Crystal; Space group; Case; Method; Remark; Result
Be2SeS; I-42d; interstitial S; r2SCAN with HSE06 band edges; -; "no. of unpaired e⁻ (charge +2) 0.00; no. of unpaired e⁻ (charge +1) 1; no. of unpaired e⁻ (charge 0) 0.00; no. of unpaired e⁻ (charge -2) 0.00"
Zn2AlO2N; Cmc21; Al vacancy; r2SCAN with HSE06 band edges; further charges may be stable; "no. of unpaired e⁻ (charge +1) 0.00; no. of unpaired e⁻ (charge -1) 2; no. of unpaired e⁻ (charge -2) 1"
Ti2Pt2SnSi; Pm; B-on-Si substitution, site 1a at 0.25 0 0.24; r2SCAN with HSE06 band edges; -; "no. of unpaired e⁻ (charge +1) 0.00; no. of unpaired e⁻ (charge 0) 1; no. of unpaired e⁻ (charge -1) 0.00"
CuGaTeS; Cc; vanadium-on-Cu substitution; r2SCAN with HSE06 band edges; -; "no. of unpaired e⁻ (charge +2) 2; no. of unpaired e⁻ (charge +1) 3; no. of unpaired e⁻ (charge 0) 4"
TiGeO4; Cmmm; vanadium-on-Ti substitution; r2SCAN with HSE06 band edges; -; "no. of unpaired e⁻ (charge +1) 0.00; no. of unpaired e⁻ (charge 0) 1; no. of unpaired e⁻ (charge -1) 2"
TiAs2O7; C2/c; Ti-on-As antisite defect; r2SCAN with HSE06 band edges; -; "no. of unpaired e⁻ (charge +2) 1; no. of unpaired e⁻ (charge +1) 0.00; no. of unpaired e⁻ (charge -1) 0.00"
columbite-type ZnV2O6; -; Mo-on-vanadium substitution; r2SCAN with HSE06 band edges; further charges may be stable; "no. of unpaired e⁻ (charge +1) 0.00; no. of unpaired e⁻ (charge 0) 1"
Ba3ZnON2; P4/mmm; Mn-on-Zn substitution; r2SCAN with HSE06 band edges; further charges may be stable; "no. of unpaired e⁻ (charge +2) 3; no. of unpaired e⁻ (charge +1) 2; no. of unpaired e⁻ (charge 0) 1"
AgMnO4; P21/c; Cr-on-Mn substitution; r2SCAN with HSE06 band edges; -; "no. of unpaired e⁻ (charge 0) 1; no. of unpaired e⁻ (charge -1) 0.00"
BaCu2SnS4; P3121; Ba vacancy; r2SCAN with HSE06 band edges; further charges may be stable; "no. of unpaired e⁻ (charge -1) 1; no. of unpaired e⁻ (charge -2) 0.00"
BaTa2O6; P-31m; vacant Ta site; r2SCAN with HSE06 band edges; -; "no. of unpaired e⁻ (charge -3) 0.00; no. of unpaired e⁻ (charge -4) 1; no. of unpaired e⁻ (charge -5) 0.00"
LiSi2N3; Cmc21; Li on Si's site; r2SCAN with HSE06 band edges; -; "no. of unpaired e⁻ (charge -2) 1; no. of unpaired e⁻ (charge -3) 0.00"
Al7BN8; Cm; N vacancy, site 2a at 0.42 0 0.67; r2SCAN with HSE06 band edges; -; "no. of unpaired e⁻ (charge +3) 0.00; no. of unpaired e⁻ (charge +2) 1; no. of unpaired e⁻ (charge +1) 0.00; no. of unpaired e⁻ (charge 0) 1; no. of unpaired e⁻ (charge -1) 0.00"
BiBO3; P21/c; N-on-O substitution, site 4e at 0.26 0.02 0.36; r2SCAN with HSE06 band edges; -; "no. of unpaired e⁻ (charge +1) 0.00; no. of unpaired e⁻ (charge 0) 1; no. of unpaired e⁻ (charge -1) 0.00"
BaGe4O9; P321; Sb on Ge's site, site 1a at 0 0 0; r2SCAN with HSE06 band edges; -; "no. of unpaired e⁻ (charge +1) 0.00; no. of unpaired e⁻ (charge 0) 1; no. of unpaired e⁻ (charge -1) 0.00"
Na2SiO2(OH)2·4H2O; P-1; Al-on-Si substitution; r2SCAN+rVV10 with HSE06 band edges; -; "no. of unpaired e⁻ (charge 0) 1; no. of unpaired e⁻ (charge -1) 0.00"
MgCd3O4; P-43m; vacant Mg site; r2SCAN with HSE06 band edges; further charges may be stable; "no. of unpaired e⁻ (charge +3) 1; no. of unpaired e⁻ (charge +2) 2; no. of unpaired e⁻ (charge +1) 1; no. of unpaired e⁻ (charge -2) 0.00"
SrSiO3; Pm-3m; Eu-on-Sr substitution; r2SCAN with HSE06 band edges; -; "no. of unpaired e⁻ (charge +1) 6; no. of unpaired e⁻ (charge 0) 7"
MgZn2S3; Imm2; Li-on-Zn substitution; r2SCAN with HSE06 band edges; -; "no. of unpaired e⁻ (charge +1) 0.00; no. of unpaired e⁻ (charge 0) 1; no. of unpaired e⁻ (charge -1) 0.00"
In2Si2O7; C2/m; Sn on In's site; r2SCAN with HSE06 band edges; further charges may be stable; "no. of unpaired e⁻ (charge +1) 0.00; no. of unpaired e⁻ (charge 0) 1"
Mg3As2; Ia-3; Sc-on-Mg substitution; r2SCAN with HSE06 band edges; further charges may be stable; "no. of unpaired e⁻ (charge +1) 0.00; no. of unpaired e⁻ (charge 0) 1"
CsAs2Se3; Pnma; Cl-on-Se substitution, site 4c at 0.09 0.25 0.59; r2SCAN+rVV10 with HSE06 band edges; -; "no. of unpaired e⁻ (charge +1) 0.00; no. of unpaired e⁻ (charge 0) 1; no. of unpaired e⁻ (charge -1) 0.00"
BaSi2O5; C2/c; Al on Si's site, site 8f at 0.24 0.38 0.18; r2SCAN with HSE06 band edges; -; "no. of unpaired e⁻ (charge 0) 1; no. of unpaired e⁻ (charge -1) 0.00"
B6P; R-3m; vacant B site, site 18h at 0.1 0.9 0.38; r2SCAN with HSE06 band edges; -; "no. of unpaired e⁻ (charge +2) 1; no. of unpaired e⁻ (charge +1) 0.00; no. of unpaired e⁻ (charge 0) 1; no. of unpaired e⁻ (charge -1) 0.00; no. of unpaired e⁻ (charge -2) 1"
MgGeTeO6; P-31c; Mg on Ge's site; r2SCAN with HSE06 band edges; -; "no. of unpaired e⁻ (charge -1) 1; no. of unpaired e⁻ (charge -2) 0.00"
LiAuF4; C2/c; O-on-F substitution, site 8f at 0.11 0.1 0.68; r2SCAN with HSE06 band edges; -; "no. of unpaired e⁻ (charge +1) 2; no. of unpaired e⁻ (charge 0) 1; no. of unpaired e⁻ (charge -1) 0.00"
sulvanite-type Cu3VTe4; P-43m; Mg-on-Cu substitution; r2SCAN+rVV10 with HSE06 band edges; further charges may be stable; "no. of unpaired e⁻ (charge +1) 0.00; no. of unpaired e⁻ (charge 0) 1"
wolframite-type GaTaO4; P2/c; Mg on Ga's site; r2SCAN with HSE06 band edges; -; "no. of unpaired e⁻ (charge +1) 0.00; no. of unpaired e⁻ (charge 0) 1; no. of unpaired e⁻ (charge -1) 0.00"
BaZn3V2O8(OH)2; R-3m; Mn-on-Zn substitution; r2SCAN with HSE06 band edges; "further charges may be stable; By its imaginary polar vibration the perfect crystal would distort at 0 K, and these numbers are for the undistorted form"; "no. of unpaired e⁻ (charge +2) 3; no. of unpaired e⁻ (charge +1) 4; no. of unpaired e⁻ (charge 0) 5"
Mg4Se3S; Pmn21; interstitial Mg; r2SCAN+rVV10 with HSE06 band edges; further charges may be stable; "no. of unpaired e⁻ (charge +2) 0.00; no. of unpaired e⁻ (charge +1) 1"
rhombohedral LiNbO3; R3c; Ru-on-Nb substitution; r2SCAN with HSE06 band edges; -; "no. of unpaired e⁻ (charge +3) 0.00; no. of unpaired e⁻ (charge +2) 1; no. of unpaired e⁻ (charge +1) 2; no. of unpaired e⁻ (charge 0) 3; no. of unpaired e⁻ (charge -1) 2; no. of unpaired e⁻ (charge -2) 1"
KBaYSi2O7; P21/c; Al on Si's site, site 4e at 0.33 0.73 0.38; r2SCAN with HSE06 band edges; -; "no. of unpaired e⁻ (charge +1) 0.00; no. of unpaired e⁻ (charge 0) 1; no. of unpaired e⁻ (charge -1) 0.00"